First-principles data

r²SCANh run on Ag15CuAl16Se8S24 (space group P1) finished: unit-cell volume (64 atoms) = 1396 Å³
r²SCANh run on Zn₁₆PbGe₈Si₇N₃₂ (space group P1) finished: volume of the conventional unit cell (Z = 1) = 702.1 Å³, volume per atom = 10.97 Å³